Computed values

rhombohedral CuSiSbS (R3m) | r2SCAN (remark: doubtful) | κ_L along the c axis at 300 K: 8.679 W/m-K